Calculated properties

According to optB88-vdW, ordered WSe1.5Te0.5 (space group Cm) has a volume of the unit cell of 551.0 Å³ and a number of atoms in the cell of 24.
At the r2SCAN level, HfZr4Zn5 (space group P4/mmm) shows a volume of the unit cell of 182.1 Å³, a number of formula units Z of 1 and a volume per atom of 18.21 Å³.
At the SevenNet-l3i5 (machine-learned potential) level, Sn3GeSi2 (space group P3m1) shows a volume of the unit cell (Z = 1) of 169.8 Å³.
According to r2SCAN, La5NS4 (space group R-3m) has a volume of the unit cell (hexagonal axes, Z = 3) of 719.4 Å³.
According to PET-OMAD-S (machine-learned potential), AuCu3-type YIn3 has a volume of the unit cell of 95.01 Å³ and a number of formula units Z of 1.
According to PBEsol, Mg2YCP (space group P4mm) has a volume of the unit cell (5 atoms) of 88.79 Å³.
According to r2SCAN, ZnSiO3 (space group R3c) has a volume of the unit cell (hexagonal axes, Z = 6) of 251.1 Å³.
At the MACE-MPA-0 (machine-learned potential) level, MoPd2Zn (space group I4/mmm) shows a volume of the unit cell (Z = 2) of 119.8 Å³ and a volume per atom of 14.98 Å³.
According to r²SCAN+U+rVV10, LiTi2Cl6 (space group C2) has a volume of the unit cell (36 atoms) of 790.2 Å³.
According to PBEsol, TaNbMo2 (space group C2/m) has a volume of the unit cell of 130.5 Å³ and a number of atoms in the cell of 8.
At the r2SCAN level, ZrW2N4 (space group Pmc2_1) shows a volume of the unit cell (14 atoms) of 159.6 Å³ and a volume per atom of 11.40 Å³.
At the PBE level, La6AlSb (space group P4/mmm) shows a volume of the unit cell of 250.0 Å³ and a number of atoms in the cell of 8.